Calculated properties

r²SCAN+U shifted to the HSE06 gap gives MgFeAlO₄ [P4₁22, No. 91] a photon energy at which the direct absorption coefficient reaches 1 μm⁻¹ of 3.70 eV, a computed absorption onset relative to the band gap of 0.31 eV, a photon energy at which the direct absorption coefficient reaches 10 μm⁻¹ of 4.43 eV, a direct-transition absorption coefficient α(589 nm) of 0.00 per μm and an ideal solar cell efficiency for a 0.5 μm thick absorber with direct absorption only of 0.7 %.
r²SCAN+rVV10 shifted to the HSE06 gap gives Rh(NH₃)₃Cl₃ [P2₁/m, No. 11] a photon energy at which the direct absorption coefficient reaches 1 μm⁻¹ of 4.52 eV, a computed absorption onset relative to the band gap of 0.15 eV, a photon energy at which the direct absorption coefficient reaches 10 μm⁻¹ of 4.73 eV, a direct-transition absorption coefficient α(589 nm) of 0.00 per μm and an ideal solar cell efficiency for a 0.5 μm thick absorber with direct absorption only of 0.0 %.
r²SCAN+rVV10 shifted to the HSE06 gap gives Cs₃Sr₂CaBr₉ [P3̄m1, No. 164] a photon energy at which the direct absorption coefficient reaches 1 μm⁻¹ of 5.77 eV, a computed absorption onset relative to the band gap of 0.26 eV, a photon energy at which the direct absorption coefficient reaches 10 μm⁻¹ of 6.41 eV, a direct-transition absorption coefficient α(589 nm) of 0.00 per μm and an ideal solar cell efficiency for a 0.5 μm thick absorber with direct absorption only of 0.0 %.
r²SCAN shifted to the HSE06 gap gives Rb₃HgPd₂F₉ [P3̄m1, No. 164] a photon energy at which the direct absorption coefficient reaches 1 μm⁻¹ of 3.31 eV, a computed absorption onset relative to the band gap of 0.07 eV, a photon energy at which the direct absorption coefficient reaches 10 μm⁻¹ of 3.46 eV, a direct-transition absorption coefficient α(589 nm) of 0.00 per μm and an ideal solar cell efficiency for a 0.5 μm thick absorber with direct absorption only of 2.2 %.
r²SCAN+rVV10 shifted to the HSE06 gap predicts that MgZnSe2 [Pmc21] has a photon energy at which the direct absorption coefficient reaches 1 μm⁻¹ of 3.04 eV, a computed absorption onset relative to the band gap of 0.04 eV, a photon energy at which the direct absorption coefficient reaches 10 μm⁻¹ of 4.23 eV, a direct-transition absorption coefficient α(589 nm) of 0.00 per μm and an ideal solar cell efficiency for a 0.5 μm thick absorber with direct absorption only of 4.1 %.
r²SCAN shifted to the HSE06 gap gives Bi₆TiV₂O₁₆ [C2, No. 5] a photon energy at which the direct absorption coefficient reaches 1 μm⁻¹ of 3.95 eV, a computed absorption onset relative to the band gap of 0.48 eV, a photon energy at which the direct absorption coefficient reaches 10 μm⁻¹ of 4.39 eV, a direct-transition absorption coefficient α(589 nm) of 0.00 per μm and an ideal solar cell efficiency for a 0.5 μm thick absorber with direct absorption only of 0.8 %.
r²SCAN shifted to the HSE06 gap gives ordered In₀.₅Ga₀.₅F₃ [P3̄1c, No. 163] a photon energy at which the direct absorption coefficient reaches 1 μm⁻¹ of 7.15 eV, a computed absorption onset relative to the band gap of 0.27 eV, a photon energy at which the direct absorption coefficient reaches 10 μm⁻¹ of 7.69 eV, a direct-transition absorption coefficient α(589 nm) of 0.00 per μm and an ideal solar cell efficiency for a 0.5 μm thick absorber with direct absorption only of 0.0 %.
r²SCAN shifted to the HSE06 gap gives Sr2CeF8 [I-42m] a photon energy at which the direct absorption coefficient reaches 1 μm⁻¹ of 4.98 eV, a computed absorption onset relative to the band gap of 0.01 eV, a photon energy at which the direct absorption coefficient reaches 10 μm⁻¹ of 5.08 eV, a direct-transition absorption coefficient α(589 nm) of 0.00 per μm and an ideal solar cell efficiency for a 0.5 μm thick absorber with direct absorption only of 0.0 %.